BiZrO4 (P-1), (001) surface, ending in O over BiO, from the bulk band edges; DFT-r2SCAN; surface electron affinity 4.73 eV
orthorhombic SrSbO2Cl (Cmcm, #63); DFT-HSE06; calculated band gap 4.25 eV